Task: estimate the DFT-r2SCAN result for GaZnSc in #186.
Answer: number of electrons in occupied 3d states per Sc atom 2.0, Sc 3d-band center vs. E_F (occupied states) -1.92 eV, number of electrons in occupied 3d states per Zn atom 9.9, Zn 3d-band center vs. E_F (occupied states) -7.58 eV, number of electrons in occupied 4s states per Ga atom 1.4 and Ga 4s-band center vs. E_F (occupied states) -6.85 eV

Q: What does DFT-r2SCAN give for CuNb₂ in #129?
A: The ε_2 at 0.5 eV excluding the intraband (Drude) term is 52, the ε_2 at 0.75 eV excluding the intraband (Drude) term is 45, the ε_2 at 1 eV excluding the intraband (Drude) term is 45, the ε_2 at 1.25 eV excluding the intraband (Drude) term is 32, the ε_2 at 1.5 eV excluding the intraband (Drude) term is 39 and the ε_2 at 2 eV excluding the intraband (Drude) term is 28.

Task: estimate the DFT-r2SCAN result for IrZr₂Ge₂ in #127.
Answer: average interband ε₂ between 800 and 2500 nm 19

Task: estimate the PBEsol+DMFT result for Ti₂HfSe₆ in #12 (ε_biax = -1.6% in the (001) plane).
Answer: largest long-lived d-shell local moment in the paramagnetic state 0.072 Bohr magnetons, largest equal-time local magnetic moment of any d shell 1.476 Bohr magnetons and quasiparticle mass enhancement factor m*/m_b 1.112

Task: estimate the DFT-HSE06 result for OsPaFeO₆ in #15.
Answer: calculated band gap 1.08 eV

Q: What does HSE06 + spin-orbit coupling give for n-type carriers in SnCaBa₂Se₄ in #10?
A: The Seebeck coefficient S at T = 900 K and doping concentration 1e+18 cm⁻³ is -662 uV/K, the Seebeck coefficient S at T = 900 K and doping concentration 1e+19 cm⁻³ is -464 uV/K, the Seebeck coefficient S at T = 900 K and doping concentration 1e+20 cm⁻³ is -271 uV/K and the Seebeck coefficient S at T = 900 K and doping concentration 1e+21 cm⁻³ is -108 uV/K.

Q: What does DFT-HSE06 give for the S_{Hg} defect in CdHgS₂ in #33?
A: The (2+/+) CTL above the VBM is 0.38 eV, the (2+/+) CTL below the CBM is 0.94 eV, the (+/0) CTL above the VBM is 0.61 eV and the (+/0) CTL below the CBM is 0.71 eV.

Q: What does DFT-r2SCAN give for Zr₆CN₃ in #146 (remark: 59% if the elements aren't told apart)?
A: The fraction of the Wulff shape covered by the predominant {hkl} family is 30 %.

Q: What does DFT-r2SCAN give for ZnVTi₂ in #123?
A: The ΔH_f is -0.14 eV per atom.

Q: What does DFT-r2SCAN give for HfIrPdZn in I-4m2?
A: The quadrupole asymmetry parameter for hafnium is 0.00, the Pd-site V_zz is 4.31 ×10²¹ V/m² and the quadrupole asymmetry parameter for palladium is 0.00.

Task: estimate the r²SCAN+rVV10 with HSE06 band edges result for Al(001) on orthorhombic perovskite-structured YAlO₃(001).
Answer: n-type Schottky barrier height 2.86 eV

Q: What does SevenNet-0 (machine-learned potential) give for Li₂CsBr₃ in #115?
A: The elastic constant C44 is 9.63 GPa, the Poisson's ratio (Voigt–Reuss–Hill average) is 0.279, the longitudinal acoustic velocity (polycrystalline average) is 2.777 km s⁻¹, the polycrystalline transverse sound velocity is 1.538 km s⁻¹ and the Debye temperature (elastic) is 161.6 K.

Q: What does r²SCAN+U give for FeVF6 in R-3?
A: The mean vibrational wavenumber of the Fe sublattice is 272 cm-1, the mean vibrational wavenumber of the V sublattice is 324 cm-1 and the mean vibrational wavenumber of the F sublattice is 297 cm-1.

Q: What does DFT-r2SCAN give for the neutral V_{O} defect in Ti₂SrBaO₆ in #107 (4b site (0, 0.5, 0.01), under O-rich conditions)?
A: The defect formation energy without geometry optimisation is 6.49 eV and the total moment difference (final − initial) is 0.0 Bohr magnetons.

Task: estimate the DFT-r2SCAN result for ZnRh₂Nb in #225.
Answer: ΔH_f -0.54 eV per atom

Q: What does DFT-HSE06 give for the (10-2) surface of Li2ZnSiO4 in P21/c (ending in Li over O, from the bulk band edges)?
A: The surface ionisation energy is 7.01 eV.

Q: What does r²SCAN with HSE06 band edges give for the S_{O} defect in Ti₂Tb₂O₅S₂ in #139 (Wyckoff 2a (0, 0, 0), at the chemical potential limit that most favors the defect)?
A: The defect formation energy at the valence band maximum (q = +2) is 1.80 eV and the defect formation energy at the valence band maximum (q = 0) is 1.26 eV.

Task: estimate the r²SCAN+U result for InWO4 in P21/c.
Answer: stiffness coefficient c46 -40.7 GPa

Task: estimate the DFT-r2SCAN result for CuNi₂La in #166.
Answer: ΔH_f -0.23 eV per atom

Q: What does r²SCAN with HSE06 band edges give for V on Mg's site in Mg2PN3 in Cmc21?
A: The number of unpaired electrons in the +3 charge state is 0.00, the number of unpaired electrons in the +2 charge state is 1, the number of unpaired electrons in the +1 charge state is 2, the number of unpaired electrons in the 0 charge state is 3 and the number of unpaired electrons in the -1 charge state is 4.

Q: What does DFT-PBEsol give for RhPbF₆ in #148?
A: The mean atomic volume is 15.7 Å³ per atom.

Q: What does MACE-MPA-0 (machine-learned potential) give for K2NaOBr in P4/mmm?
A: The arithmetic mean of the Voigt and Reuss shear moduli is 15.89 GPa, the Young's modulus E in the Hill approximation is 39.60 GPa, the elastic constant C11 is 41.07 GPa, the elastic constant C12 is 14.52 GPa, the elastic constant C13 is 15.43 GPa and the elastic constant C33 is 65.88 GPa.

Task: estimate the DFT-r2SCAN result for Ta₃SiN₂ in #194.
Answer: mass per unit volume 13.41 g/cm³, decomposition energy ΔE_d (compound minus competing phases) 415 meV/atom, E_coh 7.05 eV per atom and N(E_F) 0.45 per eV per atom

Q: What does HSE06+D3 give for C4H5NO3 in P212121 (at 2 GPa)?
A: The calculated direct gap E_g,dir is 5.753 eV.

Q: What does r²SCAN+U shifted to the HSE06 gap give for V₂TiCrO₆ in #146?
A: The ordinary refractive index at 589 nm is 3.00 and the index of refraction along c at a wavelength of 589 nm is 3.82.

Q: What does r²SCAN+rVV10 give for a (3 3 1)-oriented CdPo surface in #216?
A: The γ_surf is 0.40 J m⁻².

Q: What does r²SCAN+U+rVV10 give for MoRbBr₆ in #15?
A: The average electron effective mass is 0.60 m_e.

Q: What does r²SCAN+rVV10 shifted to the HSE06 gap give for VCs₂Se₂S in #12?
A: The calculated energy difference ΔE (absorption onset minus band gap) is 0.14 eV, the photon energy hν at the 10 per micron onset of direct absorption is 3.21 eV, the direct absorption coefficient at 589 nm is 0.00 per μm and the ideal solar cell efficiency for a 0.5 μm thick absorber with direct absorption only is 11.2 %.

Task: estimate the r²SCAN+rVV10 result for 1L-MoSTe/1L-antimonene.
Answer: interlayer binding energy per unit area 13.7 meV Å⁻², interfacial distance 3.94 Å and dipole-induced potential step at the interface -0.123 eV

Q: What does DFT-r2SCAN give for TiZnF₆ in #225?
A: The ΔH_f is -3.28 eV per atom.

Task: estimate the DFT-r2SCAN result for Li2Zn6Al15TaO32 in R-3m.
Answer: shear modulus 94 GPa and Young's modulus (Y) 241 GPa

Task: estimate the TPSSh result for Al₂InScN₄ in #12 (ε_biax = -1% in the (001) plane).
Answer: calculated band gap 2.75 eV